* LiAt [Fm-3m, cubic]: r2SCAN unit cell volume (Z = 4) 242.1 Å³
* SrLuAuS$_{3}$ [Cmcm, orthorhombic]: r²SCAN+SOC unit cell volume (Z = 4) 532.9 Å³
* ordered ZrPtSi$_{0.25}$Ge$_{0.75}$ [Pm, monoclinic]: PBEsol cell volume (12 atoms) 199.3 Å³, volume per atom 16.61 Å³
* P [Pa-3]: r²SCAN+rVV10 cell volume V 277.6 Å³, number of atoms in the cell 8, volume per atom 34.70 Å³
* InGaAlSb$_{3}$ [Cc, monoclinic]: LDA cell volume V 715.6 Å³, number of atoms in the cell 24, volume per atom 29.81 Å³
* Cd2Hg2ZnS5 [Cm]: PET-OMAD-S (machine-learned potential) volume of the unit cell 474.2 Å³, number of formula units Z 2
* Ta$_{2}$MoN$_{5}$ [C2, monoclinic]: r2SCAN unit cell volume (Z = 8) 794.9 Å³, volume per atom 12.42 Å³
* ZrCuIn [F-43m, cubic]: r2SCAN conventional cell volume 238.4 Å³, number of atoms in the cell 12
* Sr$_{4}$PbS$_{5}$ [I4/m, tetragonal]: mBEEF unit cell volume 556.8 Å³, number of formula units Z 2
* CaMgMn$_{2}$O$_{4}$ [Pmn2$_{1}$, orthorhombic]: HSEsol volume of the unit cell (16 atoms) 213.9 Å³, volume per atom 13.37 Å³
* Zn$_{2}$SnSiN$_{4}$ [I-4, tetragonal]: BLYP unit-cell volume 202.6 Å³, number of formula units Z 2
* InGaNSb [R3m]: PET-MAD-S 1.6 (machine-learned potential) unit-cell volume (hexagonal axes) 260.2 Å³, number of atoms in the cell 12, volume per atom 21.68 Å³